crystal, symmetry, functional, result
Ba2LiAuIn4, Amm2, r²SCAN, unit-cell volume (Z = 2) 467.8 Å³
In4PbBi3, I4/mcm, r2SCAN+rVV10, cell volume V (32 atoms) 930.6 Å³
SrCoNbO5, C2/c, r2SCAN+U, volume of the unit cell (32 atoms) 435.2 Å³
Hg4ZnS2Se3, Imm2, Stillinger-Weber (force field), unit cell volume 515.1 Å³; number of formula units Z 2
Zr2RhNiCu2Al2, P-4m2, SG4, cell volume V (8 atoms) 118.1 Å³
Ti6Ge5, Ibam, r2SCAN+rVV10, conventional cell volume (44 atoms) 692.1 Å³
Mg4V2O9, P-3c1, r2SCAN+U, unit cell volume 297.3 Å³; number of formula units Z 2
Ni2Ga3, P-3m1, SCAN, cell volume V (Z = 1) 66.83 Å³